{"formula": "HfP₂Y", "sg": "R3̄m, No. 166", "xc": "rMS-RPBEl", "unit cell volume (hexagonal axes) [Å³]": 240.9, "number of atoms in the cell": 12, "volume per atom [Å³]": 20.08}
{"formula": "F₇Fr₃Pu", "sg": "Cm, No. 8", "xc": "r2SCAN+U", "volume of the unit cell [Å³]": 545.2, "number of atoms in the cell": 22}
{"formula": "HgSe₂Te₂Zn₃", "sg": "R3m, No. 160", "xc": "r2SCAN+rVV10", "unit cell volume (hexagonal axes) [Å³]": 642.4, "number of atoms in the cell": 24, "volume per atom [Å³]": 26.77}
{"formula": "In₃MgRh", "sg": "Pm3̄m, No. 221", "xc": "DFT (r2SCAN)", "cell volume (Z = 1) [Å³]": 133.8}